| Crystal | Symmetry | Functional | Energy separation between the two highest valence bands [eV] |
|---|---|---|---|
| YAuO2 | P63/mmc | r²SCAN | 0.00 |
| tetragonal Dy2O2Te | I4/mmm | r²SCAN | 1.45 |
| C8H5FeNO2S | P21/m | r²SCAN+rVV10 | 0.00 |
| Rb3K3CaBr8 | R-3m | r²SCAN+rVV10 | 0.00 |
| orthorhombic Ag2GaSbS4 | Pmn2_1 | r²SCAN | 0.08 |
| orthorhombic Sr5CaAl2O8F2 | Fmm2 | r²SCAN | 0.01 |
| LiTl2AgTe4 | I-4 | r²SCAN+rVV10 | 0.00 |
| orthorhombic SmScO3 | Pnma | r²SCAN | 0.00 |
| monoclinic CsNb(PO4)2 | C2/m | r²SCAN | 0.06 |
| monoclinic Rb6SeBr2Cl2 | C2/m | r²SCAN+rVV10 | 0.00 |
| orthorhombic Ba2CeS4 | Pbam | r²SCAN+rVV10 | 0.00 |
| orthorhombic LaTiTaO6 | Pna2_1 | r²SCAN | 0.00 |
| TlAgMoO4 | P21/m | r²SCAN | 0.13 |
| RbCeAgSe3 | Cmcm | r²SCAN+rVV10 | 0.00 |
| orthorhombic Sr3InAs3 | Pnma | r²SCAN+rVV10 | 0.00 |
| RbK3Ag2Bi2 | Pm | r²SCAN+rVV10 | 0.17 |
| monoclinic Rb3Au2TlBi2 | Pm | r²SCAN+rVV10 | 0.93 |
| rhombohedral CaGa2O(BO3)2 | R32 | r²SCAN | 0.00 |
| triclinic C14H14F6N2O6S2 | P-1 | r²SCAN+rVV10 | 0.00 |
| trigonal RbAl(SO4)2 | P-3m1 | r²SCAN | 0.00 |
| PbF2 | Fm-3m | r²SCAN | 1.63 |
| half-Heusler TmAuSn | - | r²SCAN | 0.00 |
| monoclinic Pm2(CN2)S2 | C2/m | r²SCAN | 0.11 |
| ZnGeO3 | C2/c | r²SCAN | 0.05 |